First-principles data

## Mo₆GaSi (Pm3̄, No. 200)
PET-MAD-S 1.6 (machine-learned potential) results
volume of the conventional unit cell: 119.2 Å³
number of formula units Z: 1